Task: estimate the r2SCAN with HSE06 band edges result for La on Ca's site in CaTa2O(P4O13)(P2O7) in C2/m (remark: further charges may be stable).
Answer: zero-phonon line energy E_ZPL for capture of a hole by the defect with charge 0 3.85 eV, reorganization energy for hole capture by the q = 0 defect 0.85 eV, mean phonon energy of the q → q + 1 hole-capture transition with q = 0 123 meV, lower bound to the Huang-Rhys S factor for hole capture at a centre in charge state 0 6.9, classical NMP hole-capture barrier (initial charge state 0) 2.64 eV and luminescence peak if a centre of charge 0 captures a hole radiatively 3.00 eV

Task: estimate the DFT-r2SCAN result for CrRu2 in C2/m (-1.2% biaxial strain in the (001) plane).
Answer: cell volume per atom 12.7 Å^3/atom

Q: What does DFT-HSE06 give for K2HgSnS4 in C2 (remark: doubtful: it relaxed to a cell whose proportions differ from the given one's by over 8%)?
A: The calculated band gap Eg is 2.74 eV.

Task: estimate the DFT-HSE06 result for WSnO4 in Pnna (+2.4% shear strain between [010] and [001]) (remark: doubtful: the differences between the cells may be largely numerical noise or rounding).
Answer: calculated band gap Eg 2.16 eV
When unstrained WSnO4 (α, orthorhombic, Pnna) is measured, the band gap is 1.7 eV.

Task: estimate the r2SCAN+U result for KFeInF6 in C2/c.
Answer: a-axis hole effective mass 48 m_e

Q: What does r2SCAN + SOC give for CoRhAs in Pnma?
A: The spin magnetization μ₀M is 0.25 T.

Q: What does DFT-r2SCAN give for CaBi2S2F4 in I4/mmm?
A: The EFG tensor eigenvalue Vzz for Ca is 0.30 ×10²¹ V/m², the (Vxx − Vyy)/Vzz at the Ca site is 0.00, the Ca quadrupolar coupling magnitude is 0.295 MHz, the highest-frequency Ca NQR line is 0.063 MHz, the EFG tensor eigenvalue Vzz for Bi is 6.20 ×10²¹ V/m² and the (Vxx − Vyy)/Vzz at the Bi site is 0.00.

Task: estimate the r2SCAN+rVV10 result for TaTeS in P21/m.
Answer: absorptive part of the interband relative permittivity at 0.5 eV 25, absorptive part of the interband relative permittivity at 0.75 eV 21, absorptive part of the interband relative permittivity at 1 eV 19, absorptive part of the interband relative permittivity at 1.25 eV 16, absorptive part of the interband relative permittivity at 1.5 eV 12 and absorptive part of the interband relative permittivity at 2 eV 7.0

Q: What does DFT-r2SCAN give for a (100) slab of BaAuGa in P213 (outermost layer Au, subsurface Ba)?
A: The surface relaxation Δz of the outer Au atoms (relative to the slab center, outward positive) is -0.62 Å.

Q: What does DFT-r2SCAN give for Mn2Co3Si2 in Immm?
A: The theoretical density is 6.77 g/cc, the energy relative to the most stable decomposition products is 220 meV atom⁻¹, the atomization energy per atom is 4.53 eV per atom and the density of states at the Fermi energy is 0.57 per eV per atom.

Task: estimate the DFT-r2SCAN result for lithium monosilicide in I41/a.
Answer: Si 3p electron count per atom (filled states) 3.2 and mean energy of the filled silicon 3p states measured from the Fermi level -3.62 eV

Q: What does DFT-PBEsol give for ordered GaP0.5Sb0.5 in R3m?
A: The cell volume per atom is 24.2 Å^3/atom.

Q: What does r2SCAN+rVV10 give for monoclinic MoO2(100) deposited on 1:2 ordered perovskite Ba3MgNb2O9(0001)?
A: The minimum atom–atom distance between film and substrate is 2.08 Å and the interfacial dipole energy is 1.56 eV.

Task: estimate the DFT-r2SCAN result for Sc2Mg3Zr in P4/mmm.
Answer: single-crystal elastic constant C11 77.6 GPa, single-crystal elastic constant C12 45.1 GPa, single-crystal elastic constant C13 52.6 GPa, single-crystal elastic constant C33 71.0 GPa, single-crystal elastic constant C44 69.5 GPa and single-crystal elastic constant C66 55.8 GPa

Q: What does DFT-r2SCAN give for SrMg3Au3 in P63/m?
A: The Mg quadrupolar coupling magnitude is 6.90 MHz and the highest-frequency Mg NQR line is 2.06 MHz.

Q: What does r2SCAN + SOC give for HgIr2O6 in C2/m?
A: The m_orb(Ir) for M ∥ b is 0.110 μ_B.